First-principles data

D022 NbPd3 (I4/mmm) (+1.5% biaxial strain in the (110) plane) was studied in PBEsol+DMFT, where its Sommerfeld parameter γ equals 5.560 mJ/(mol K²). Within r²SCAN, Ir2ScZr (P4/mmm, tetragonal) is found to have an energy above the convex hull of 49 meV per atom, an energy of cohesion of 6.99 eV atom⁻¹, a DOS at EF of 0.52 per eV per atom, a Sommerfeld parameter γ from the bare DOS at EF of 4.92 mJ/(mol K²), a mass per unit volume of 12.57 g/cc and a heat of formation with spin-orbit effects included of -0.983 eV atom⁻¹. the CMoTi(11-20) surface (R3m, rhombohedral) (7.5 Å film) was studied in PBEsol+DMFT, where its Sommerfeld parameter γ equals 6.720 mJ/(mol K²). Within r2SCAN+U, Mn4O8Zn (R-3m, rhombohedral) is found to have a heat capacity Cv at 50 K of 27 J/(mol K), a heat capacity Cv at 100 K of 77 J/(mol K), a heat capacity Cv at 200 K of 179 J/(mol K), a heat capacity Cv at 298 K of 240 J/(mol K), a heat capacity Cv at 600 K of 299 J/(mol K) and a heat capacity Cv at 1000 K of 315 J/(mol K). Co7Si (Fm-3m, cubic) was studied in PBEsol+DMFT at 600 K with a fixed double counting, where its DMFT magnetic-ion character of the band-edge states (lesser of the two edge values, 0 if there is no gap or a broad band defines it) equals 0.00 % and its electronic heat capacity coefficient by DMFT equals 69.6 mJ/(mol K²). Within r²SCAN, BeCrDy3S7 (P63, hexagonal) is found to have a phonon entropy Sph(50 K) of 34 J/(mol K), a phonon entropy Sph(100 K) of 103 J/(mol K), a phonon entropy Sph(200 K) of 238 J/(mol K), a phonon entropy Sph(298 K) of 337 J/(mol K), a phonon entropy Sph(600 K) of 533 J/(mol K) and a phonon entropy Sph(1000 K) of 683 J/(mol K). Within r2SCAN+U, CrFeO4Zn spinel (Imma, orthorhombic) is found to have a phonon entropy Sph(50 K) of 4.2 J/(mol K), a phonon entropy Sph(100 K) of 22.4 J/(mol K), a phonon entropy Sph(200 K) of 71.4 J/(mol K), a phonon entropy Sph(298 K) of 117.6 J/(mol K), a phonon entropy Sph(600 K) of 221.9 J/(mol K) and a phonon entropy Sph(1000 K) of 306.6 J/(mol K). the Pt2Al3 crystal was studied in r²SCAN, where its relative formation volume ΔVf/V_elements equals 1.74 %, its formation enthalpy equals -525 kJ/mol, its formation energy relative to competing phases equals -28.5 kJ/mol, its E equals 221 GPa, its bulk modulus equals 169 GPa and its modulus of rigidity (G) equals 86 GPa. Ag2Co2In3Sb3 (P3m1, trigonal) (on the lattice of In3Cu2Co2Sb3) was studied in PBEsol+DMFT, where its Sommerfeld parameter γ equals 12.31 mJ/(mol K²). Within PBEsol+DMFT, RuSc6Te2 (P-62m, hexagonal) is found to have a Sommerfeld parameter γ of 22.149 mJ/(mol K²). Within r²SCAN, ScAgAu (I4mm) is found to have an energy above the convex hull of 0.0 meV per atom, an energy of cohesion of 4.06 eV atom⁻¹, a DOS at EF of 0.35 per eV per atom, a Sommerfeld parameter γ from the bare DOS at EF of 2.49 mJ/(mol K²), a mass per unit volume of 10.52 g/cc and a heat of formation with spin-orbit effects included of -0.631 eV atom⁻¹. Within r²SCAN, Ag2MgSr2 (C2/m, monoclinic) is found to have an energy above the convex hull of 14 meV per atom, an energy of cohesion of 2.45 eV atom⁻¹, a DOS at EF of 0.52 per eV per atom, a Sommerfeld parameter γ from the bare DOS at EF of 6.10 mJ/(mol K²) and a mass per unit volume of 4.62 g/cc. double perovskite CoNbO6Sr2 (Fm-3m, cubic) was studied in r2SCAN+U, harmonic, at constant volume, where its harmonic lattice specific heat at T = 298 K at the r²SCAN+U level equals 193 J/(mol K). Within r²SCAN, FePTa4 (P4/mcc, tetragonal) is found to have an energy above the convex hull of 148 meV per atom, an energy of cohesion of 7.02 eV atom⁻¹, a DOS at EF of 0.46 per eV per atom, a Sommerfeld parameter γ from the bare DOS at EF of 6.48 mJ/(mol K²), a mass per unit volume of 14.37 g/cc and a heat of formation with spin-orbit effects included of -0.388 eV atom⁻¹. When FePTa4 (P4/mcc) is measured, the density is 14.45 g/cm³ (Nb4CoSi type, X-ray density, X-ray diffraction). Within r²SCAN, AsC2Ta4Zn (P-6m2, hexagonal) is found to have an energy above the convex hull of 74 meV per atom, an energy of cohesion of 6.95 eV atom⁻¹, a DOS at EF of 0.35 per eV per atom, a Sommerfeld parameter γ from the bare DOS at EF of 6.56 mJ/(mol K²), a mass per unit volume of 12.97 g/cc and a heat of formation with spin-orbit effects included of -0.529 eV atom⁻¹. HfIr5Nb4 (P4/mmm, tetragonal) was studied in r²SCAN, where its energy above the convex hull equals 51 meV per atom, its energy of cohesion equals 7.40 eV atom⁻¹, its DOS at EF equals 0.74 per eV per atom, its Sommerfeld parameter γ from the bare DOS at EF equals 17.4 mJ/(mol K²), its mass per unit volume equals 15.58 g/cc and its heat of formation with spin-orbit effects included equals -0.630 eV atom⁻¹. Within r²SCAN, MnSiSm (P4/nmm, tetragonal) is found to have an energy above the convex hull of 0.0 meV per atom, a DOS at EF of 0.27 per eV per atom, a Sommerfeld parameter γ from the bare DOS at EF of 1.89 mJ/(mol K²), a mass per unit volume of 6.38 g/cc and a net magnetic moment excluding 4f moments of 0.00 μB per formula unit. Ti2ZrAl5 (I4/mmm) was studied in r²SCAN, where its lowest ω_opt(Γ) (< 0 if imaginary) equals 163.5 1/cm, its αV/3 (300 K) equals 9.233 ppm/K, its average Grüneisen parameter at 300 K equals 1.431, its heat capacity at constant pressure (300 K) equals 181.12 J/(mol K) and its entropy at 298.15 K equals 187.36 J/(mol K). CTi2Tl MAX phase was studied in r2SCAN, harmonic, where its entropy of lattice vibrations at 298 K at the r2SCAN level equals 98.0 J/(mol K), its frequency of the top phonon branch at Γ at the r2SCAN level, ignoring LO-TO splitting equals 624 1/cm, its r2SCAN imaginary soft-mode frequency (most negative value, 0 if none) equals 0 1/cm, its r2SCAN frequency of the lowest optical mode at Γ (negative values denote imaginary frequencies) equals 46 1/cm, its r²SCAN mean phonon frequency equals 300 1/cm and its r2SCAN-calculated energy of zero-point motion equals 55.7 meV per atom. Within r²SCAN, Co2LaNSb (Cmcm, orthorhombic) is found to have an energy above the convex hull of 74 meV per atom, an energy of cohesion of 4.73 eV atom⁻¹, a DOS at EF of 0.52 per eV per atom, a Sommerfeld parameter γ from the bare DOS at EF of 6.15 mJ/(mol K²), a mass per unit volume of 8.01 g/cc and a heat of formation with spin-orbit effects included of -0.590 eV atom⁻¹. Within r²SCAN, AlTiV6 (Amm2, orthorhombic) is found to have an energy above the convex hull of 11 meV per atom, an energy of cohesion of 4.67 eV atom⁻¹, a DOS at EF of 0.73 per eV per atom, a Sommerfeld parameter γ from the bare DOS at EF of 13.84 mJ/(mol K²) and a mass per unit volume of 5.43 g/cc. Within PBEsol+DMFT, GaNTi2 (R-3m, rhombohedral) (+2.25% shear strain between [1-100] and [0001]) is found to have a Sommerfeld parameter γ of 5.232 mJ/(mol K²). Within r²SCAN, BaBeFO4P (Cc, monoclinic) is found to have a heat capacity Cv at 50 K of 28.0 J/(mol K), a heat capacity Cv at 100 K of 60.0 J/(mol K), a heat capacity Cv at 200 K of 102.4 J/(mol K), a heat capacity Cv at 298 K of 130.4 J/(mol K), a heat capacity Cv at 600 K of 172.8 J/(mol K) and a heat capacity Cv at 1000 K of 188.8 J/(mol K). InSn2GeTe4 (P2/m) was studied in r2SCAN+rVV10, where its energy above the convex hull equals 60 meV per atom, its energy of cohesion equals 3.18 eV atom⁻¹, its DOS at EF equals 0.37 per eV per atom, its Sommerfeld parameter γ from the bare DOS at EF equals 6.88 mJ/(mol K²), its mass per unit volume equals 6.54 g/cc and its heat of formation with spin-orbit effects included equals -0.216 eV atom⁻¹.